{"formula": "In2Ga2Se3Te", "sg": "Cm", "case": "+1% biaxial strain in the (100) plane", "xc": "r2SCAN+D3(BJ)", "lowest optical phonon at the zone centre (negative if imaginary) [cm⁻¹]": 44.21}
{"formula": "Ho3Ni2TaO9", "sg": "No. 14", "xc": "r2SCAN+U", "remark": "4f moments left out", "largest atomic moment [μB]": 1.66, "magnetisation [T]": 0.00, "lead of parallel spins over the best other order [meV per magnetic atom]": -48}
{"formula": "MnInSn", "sg": "No. 107", "xc": "RPA@PBEsol", "remark": "doubtful: it includes the strain energy of another functional's geometry", "energy of formation [eV/atom]": 0.12}
{"formula": "orthorhombic Fe3C(010) on a fcc Cu(111) substrate", "xc": "r2SCAN+rVV10", "work of separation [J/m²]": 3.78, "shortest distance across [Å]": 2.41, "contact potential [eV]": -0.676}
{"formula": "AgTeSeO6", "sg": "P-31c", "xc": "r²SCAN", "field gradient Vzz (Ag) [×10²¹ V/m²]": -3.45, "field gradient's asymmetry (Ag)": 0.00, "field gradient Vzz (Te) [×10²¹ V/m²]": 4.45, "field gradient's asymmetry (Te)": 0.00, "field gradient Vzz (Se) [×10²¹ V/m²]": 0.89, "field gradient's asymmetry (Se)": 0.00}
{"formula": "Y3Ga12Al", "sg": "No. 123", "xc": "r²SCAN", "mean Bader charge (Y) [e]": 1.51, "mean Bader charge (Ga) [e]": -0.44, "mean Bader charge (Al) [e]": 0.81}
{"formula": "RbBe2P3O10", "sg": "No. 15", "case": "Be_i defect", "xc": "DD-RSH-CAM", "transition level above valence band (+2/0) [eV]": 6.15, "transition level below conduction band (+2/0) [eV]": 4.65, "transition level above valence band (-3/-4) [eV]": 9.85, "transition level below conduction band (-3/-4) [eV]": 0.95}
{"formula": "Hf2TaS3Te3", "sg": "No. 8", "xc": "rVV10", "volume [Å³/atom]": 26.5}
{"formula": "KBiTi2O6", "sg": "No. 99", "experimental value": "K0.5Bi0.5TiO3 (alloy, P4mm): optical gap = 3.01 eV (ceramic, direct, (αhν)^2 plot, UV-visible Tauc plot)", "xc": "TASK", "computed smallest direct gap [eV]": 3.342}
{"formula": "ZnPd2In", "sg": "No. 225", "xc": "SevenNet-l3i5 (machine-learned potential)", "volume [Å³/atom]": 16.4}
{"formula": "Ta2Nb3Ti2", "sg": "No. 166", "xc": "HSE06", "computed band gap [eV]": 0.00}
{"formula": "Hf2Mo3", "sg": "No. 166", "xc": "HSE06", "volume [Å³/atom]": 17.6}
{"formula": "AgPbAsS3", "sg": "No. 14", "case": "F_S defect, Wyckoff position 4e at (0.28, 0.05, 0.16)", "xc": "r2SCAN with HSE06 band edges", "remark": "further charges may be stable", "transition level above valence band (+1/-1) [eV]": 1.20, "transition level below conduction band (+1/-1) [eV]": 0.88}
{"formula": "Mg2Pd4AuTe", "sg": "No. 166", "xc": "r²SCAN", "field gradient Vzz (Mg) [×10²¹ V/m²]": 0.00}
{"formula": "LuCuO3(130)", "sg": "No. 62", "xc": "r2SCAN+U", "remark": "may be polar", "surface energy [J/m2]": 1.38}
{"formula": "Ti0.25Ir0.75O2", "sg": "No. 136", "case": "random solid solution", "xc": "r²SCAN", "energy of formation [eV/atom]": -1.51}
{"formula": "PuTaN3", "sg": "No. 62", "xc": "r²SCAN", "energy of formation [eV/atom]": -1.44}
{"formula": "stannite Cu2CdSiTe4", "sg": "No. 121", "case": "+2.4% biaxial strain in (110), no Poisson relaxation", "xc": "PET-OMat-S (machine-learned potential)", "energy relative to the unstrained cell [meV/atom]": 10.84, "mean in-plane stress, positive in tension [GPa]": 2.369}
{"formula": "CuNbO3", "sg": "C2/m", "xc": "r²SCAN", "percent change of axes for 1 percent of volume (a)": 0.32, "percent change of axes for 1 percent of volume (b)": 0.31, "percent change of axes for 1 percent of volume (c)": 0.36}
{"formula": "Er2SiO4Se", "sg": "No. 57", "xc": "r²SCAN", "bulk modulus [GPa]": 125}
{"formula": "CsBF4", "sg": "Pnma", "case": "electrons", "xc": "HSE06 + spin-orbit coupling", "Seebeck coefficient at 300 K (doping 1e+18 per cm³) [μV/K]": -416, "Seebeck coefficient at 300 K (doping 1e+19 per cm³) [μV/K]": -224, "Seebeck coefficient at 300 K (doping 1e+20 per cm³) [μV/K]": -74}
{"formula": "CsMnCr(CN)6", "sg": "No. 216", "xc": "r²SCAN", "field gradient Vzz (Cs) [×10²¹ V/m²]": 0.00, "field gradient Vzz (Mn) [×10²¹ V/m²]": 0.00, "field gradient Vzz (Cr) [×10²¹ V/m²]": 0.00, "field gradient Vzz (C) [×10²¹ V/m²]": -6.22, "field gradient's asymmetry (C)": 0.04, "field gradient Vzz (N) [×10²¹ V/m²]": -7.12}
{"formula": "SrMgBiF", "sg": "P4/nmm", "case": "at 300 K", "xc": "r2SCAN+rVV10", "median free path (heat carriers) [nm]": 15, "median speed (heat carriers) [km/s]": 1.7, "median lifetime (heat carriers) [ps]": 11}
{"formula": "Ba(110) on Mo2C(101) (ζ-Fe2N structure)", "xc": "r2SCAN+rVV10", "spacing [Å]": 2.24}